With SevenNet-l3i5 (machine-learned potential), we obtain for K2PbPCl (Cmmm) (remark: doubtful: it relaxed to a cell whose proportions differ from the given one's by over 8%) a unit-cell volume of 348.7 Å³ and a number of atoms in the cell of 10.
Calculations on the ruthenium iridium silicide RuIrSi4 (R-3m) with DFT-PBEsol yield a unit-cell volume (hexagonal axes, 18 atoms) of 269.9 Å³.
With DFT (LDA), we obtain for the tin silicide SnSi2 (I41/amd) a unit-cell volume of 229.4 Å³, a number of atoms in the cell of 12 and a volume per atom of 19.12 Å³.
Calculations on AgInSe2O8 (C2/m) with DFT-PBEsol yield a unit-cell volume (Z = 2) of 352.6 Å³.
With hybrid DFT (HSE06), we obtain for Y3ZrAs4 (Cmmm) a unit-cell volume of 370.2 Å³, a number of formula units Z of 2 and a volume per atom of 23.14 Å³.
Calculations on ferroelectric LiTaO3 (R3c) with hybrid DFT (HSE06) yield a unit-cell volume (hexagonal axes, 30 atoms) of 315.4 Å³.
Calculations on barium orthotitanate (P21/c) with optB86b-vdW yield a unit-cell volume (28 atoms) of 491.7 Å³ and a volume per atom of 17.56 Å³.
Calculations on the potassium indium hydride K2InH5 (P4/mmm) with DFT (r2SCAN) yield a unit-cell volume (8 atoms) of 141.7 Å³.
Calculations on MgY2 intermetallic (Cmcm) with PET-OMAD-S (machine-learned potential) yield a unit-cell volume of 337.4 Å³ and a number of atoms in the cell of 12.
Calculations on the copper manganese selenide CuMnSe2 (R-3m) with DFT-PBE yield a unit-cell volume (hexagonal axes) of 217.2 Å³, a number of formula units Z of 3 and a volume per atom of 18.10 Å³.
Calculations on NbPd2Pt intermetallic (I4/mmm) with DFT (r2SCAN) yield a unit-cell volume of 123.3 Å³ and a number of atoms in the cell of 8.
Calculations on Sn3S2Se4 (Cm) with PET-OMat-S+D3(BJ) (machine-learned potential) yield a unit-cell volume (18 atoms) of 446.2 Å³ and a volume per atom of 24.79 Å³.
Calculations on Y3RuZn2 (Cmmm) with DFT (r2SCAN) yield a unit-cell volume (24 atoms) of 517.9 Å³.
Calculations on nickel ditelluride (Pa-3) with PET-OMat-S (machine-learned potential) yield a unit-cell volume of 261.1 Å³, a number of formula units Z of 4 and a volume per atom of 21.76 Å³.
Calculations on Hg4MgSe4Te (Imm2) with DFT (r2SCAN) yield a unit-cell volume of 603.4 Å³ and a number of formula units Z of 2.
Calculations on Ga3InN3As (P3m1) with DFT (r2SCAN) yield a unit-cell volume (Z = 1) of 120.9 Å³.
With DFT (r2SCAN), we obtain for Sc4Ir2Au intermetallic (R-3m) a unit-cell volume (hexagonal axes) of 403.8 Å³ and a number of atoms in the cell of 21.
With PET-OMAD-S (machine-learned potential), we obtain for AgCu4 intermetallic (I4/mmm) a unit-cell volume (10 atoms) of 124.5 Å³.
Calculations on SnGeSi6 (Amm2) with DFT-PBEsol yield a unit-cell volume of 358.1 Å³ and a number of formula units Z of 2.
With hybrid DFT (HSE06), we obtain for Au3Cd4 (I4/mmm) a unit-cell volume (14 atoms) of 273.4 Å³ and a volume per atom of 19.53 Å³.
With DFT-PBE, we obtain for the tin niobium germanide SnNb3Ge4 (Pmm2) a unit-cell volume of 168.8 Å³ and a number of atoms in the cell of 8.
With MACE-MPA-0 (machine-learned potential), we obtain for Sr3CaPt4Ga2 intermetallic (C2) a unit-cell volume of 470.1 Å³, a number of formula units Z of 2 and a volume per atom of 23.50 Å³.
Calculations on the scandium indium nitride Sc3InN4 (Pm-3m) with DFT-PBEsol yield a unit-cell volume of 92.14 Å³ and a number of formula units Z of 1.
Calculations on the cadmium platinum selenide Cd21PtSe22 (P-1) with hybrid DFT (HSE06) yield a unit-cell volume (Z = 1) of 1034 Å³ and a volume per atom of 23.49 Å³.